Simulation summary

ThPtSn (F-43m), at 300 K
functional: DFT (r2SCAN)
upper cut-off frequency enclosing 50% of the integrated spectral thermal conductivity κ(ω) for 100 nm grains: 71 cm^-1
upper cut-off frequency enclosing 90% of the integrated spectral thermal conductivity κ(ω) for 100 nm grains: 133 cm^-1